HSE06 gives IrCu2Ga (space group P4/mmm) a calculated band gap Eg of 0.00 eV.